Calculated properties

Pm-3m YPt3(100) on P63/mmc InSe(0001) | r2SCAN+rVV10 (remark: this method failed a lab check: work of separation) | work of separation W_sep: 1.16 J m-2